Simulation summary

Within HSE, HfTe2S6 [C2/m] is found to have a calculated layer band gap of 1.51 eV.
the Ca-Pd-Ga-Al compound Ca2Pd4Ga3Al [P-4m2, no. 115] was studied in r²SCAN, where its electrons per atom (filled shells, Al 3p) equals 2.2 and its band centre from the Fermi level (filled shells, Al 3p) equals -3.26 eV.
Within r²SCAN, the W-Mo-Cr compound W2Mo8Cr [C2/m, no. 12] (remark: metallic, and in good metals electrons carry most of the heat) is found to have a bulk over shear modulus of 2.01, a longitudinal sound speed of 6.05 km/s, a transverse sound speed of 3.31 km/s, a mean sound speed of 3.69 km/s, a Debye temperature of 441 K and a minimum lattice thermal conductivity of 1.1 W/(m K).
Within r²SCAN, CrLaOS2 [Pnma, no. 62] (at 600 K) is found to have a lattice thermal conductivity of 3.5 W/(m K), an isotopically pure lattice thermal conductivity of 3.5 W/(m K), a lattice thermal conductivity in 100 nm grains of 2.7 W/(m K), a lattice thermal diffusivity of 1.5 mm²/s, an isochoric heat capacity of 2.26 MJ/(m³ K) and a heat capacity weighted anharmonic linewidth percent of frequency of 2.2.
MnTe (manganese telluride) [Cmc21, no. 36] (+2.4% biaxial strain in the (100) plane) was studied in GGA-PBEsol, where its calculated band gap equals 1.1 eV. As measured, unstrained MnTe (NiAs type, P63/mmc) has a band gap of 1.3 eV (bulk crystal).
ZnNbF6 (zinc niobium fluoride) [P-1, no. 2] was studied in r²SCAN, where its bulk over shear modulus equals 1.13, its longitudinal sound speed equals 3.26 km/s, its transverse sound speed equals 2.08 km/s, its mean sound speed equals 2.29 km/s, its Debye temperature equals 285 K and its minimum lattice thermal conductivity equals 0.72 W/(m K).
A neutral tellurium-on-copper antisite defect (Te_Cu) in CuScCaS2Te [Cmcm, no. 63] (36-atom cell) was studied in r²SCAN (remark: doubtful: the cell, or its vacuum, may be too small for this result), where its mean outward shift of the defect site's first shell of neighbours equals 0.534 Å and its largest shift of a host atom equals 0.796 Å.
Within HSE, a zinc-on-selenium antisite defect (Zn_Se) in MgZn7Se8 (magnesium zinc selenide) [F-43m, no. 216] (site 16e at 0.63 0.63 0.63) is found to have a zero phonon line (hole capture at charge +1) of 1.52 eV, a relaxation energy (hole capture at charge +1) of 0.59 eV, a mean phonon energy (hole capture at charge +1) of 18 meV, a lower bound on the Huang Rhys factor (hole capture at charge +1) of 33.7, a classical barrier to nonradiative capture (hole capture at charge +1) of 0.36 eV and an emission peak if radiative (hole capture at charge +1) of 0.93 eV.
Within r²SCAN+rVV10 with HSE06 band edges, Cr(110)/LiNbO3(11−20) (lithium niobate type) is found to have an electron barrier of 0.82 eV.
KAl2O2(PO4) [C2/c] was studied in r²SCAN, where its mean Bader charge (K) equals 0.87 e, its mean Bader charge (Al) equals 2.59 e, its mean Bader charge (P) equals 3.92 e and its mean Bader charge (O) equals -1.66 e.
the Fe-Ni-Pt compound Fe2NiPt3 [Cmmm, no. 65] was studied in r²SCAN, where its sizes of spin moments (with spin-orbit coupling, Fe) equals 3.40 μB, its sizes of spin moments (with spin-orbit coupling, Ni) equals 0.93 μB, its sizes of spin moments (with spin-orbit coupling, Pt) equals 0.43 μB and its net spin moment (with spin-orbit coupling) equals 8.75 μB per formula unit.
The (110) surface plane of SrS (strontium sulfide) [Pm-3m, no. 221] (outermost layer SrS, subsurface SrS) was studied in r²SCAN, where its surface energy equals 0.6 J/m².
La on Ca's site in SrCa5S6 [C2/m] (site 4g at 0 0.33 0, in the growth that favours it most) was studied in r²SCAN with HSE06 band edges (remark: further charges may be stable), where its formation energy with Fermi level in mid gap equals -0.86 eV.
Within r²SCAN+rVV10 shifted to the HSE06 gap, SrCa5Sb4 (strontium calcium antimonide) [C2/m, no. 12] is found to have a refractive index at long wavelengths of 2.90, an electronic permittivity of 8.43, a refractive index at 589 nm of 3.53, a birefringence at long wavelengths of 0.152, a birefringence at 589 nm of 0.404 and an onset of direct absorption at 1 per μm of 1.44 eV.
CuZrF6 (copper zirconium fluoride) [P-1, no. 2] was studied in r²SCAN, where its largest spin moment on one atom equals 0.813 μB.
Within HSE, Ba2OsH6 [Fm-3m] is found to have a calculated smallest direct gap of 3.422 eV.